Simulation summary

crystal & space group & case & method & remark & result \\
\hline
PdCoSrAs$_{2}$ & No. 119 & - & DFT-r2SCAN & - & computed bandgap energy 0.00 eV \\
PtCuO$_{2}$ & No. 53 & temperature: 300 & r2SCAN+rVV10 & without scattering by spins & r2SCAN-BTE phonon thermal conductivity at room temperature, maximised over all directions 57.35 W/(m·K); isotopically pure average lattice thermal conductivity at room temperature (r2SCAN, BTE) 52.39 W/(m·K); phononic thermal conductivity κ$_{ph}$ parallel to the crystallographic a axis at room temperature from the BTE at the r2SCAN level 57.35 W/(m·K); lattice thermal conductivity along the b axis at room temperature (BTE, r2SCAN) 42.22 W/(m·K); lattice thermal conductivity along the c axis at room temperature (BTE, r2SCAN) 54.13 W/(m·K) \\
Zr5Ti7O24 & Pc & Nb on Ti's site, site 2a at 0.35 0.08 0.75 & r2SCAN with HSE06 band edges & - & photoluminescence linewidth at room temperature for recombination of a valence-band hole with the defect in charge state 0 0.54 eV \\
HfMgSi$_{2}$O$_{7}$ & No. 5 & - & HSE06+BSE & - & E$_{b}$^exc of the direct-exciton ground state 0.957 eV; energy of the lowest optically active exciton 5.800 eV; reflectance R at λ = 589 nm 8.551 %; refractive index n (λ = 589 nm) 1.827 \\
PbIr$_{2}$ & No. 62 & - & WC & - & DOS within ~0.4 eV of E$_{F}$ 0.710 states/eV per atom \\
MgPo$_{2}$ & No. 205 & - & r2SCAN+rVV10 & - & EFG V$_{zz}$ (Mg) 0.28 ×10²¹ V/m²; asymmetry parameter η of the Mg EFG tensor 0.00; magnitude of the Mg quadrupole coupling constant 1.34 MHz; highest Mg NQR frequency 0.401 MHz; EFG V$_{zz}$ (Po) 150 ×10²¹ V/m²; asymmetry parameter η of the Po EFG tensor 0.00 \\
Ag$_{6}$Pd$_{6}$Ba & No. 71 & - & DFT-r2SCAN & - & volume-specific absorption cross-section σ$_{abs}$/V of a small sphere in H₂O (400–700 nm) 23 μm²/μm³; volume-specific absorption cross-section σ$_{abs}$/V of a small sphere in H₂O (700–1350 nm) 5.9 μm²/μm³ \\
NaZnSO$_{4}$F & No. 15 & - & DFT-r2SCAN & - & ΔE$_{f}$ -1.95 eV/atom \\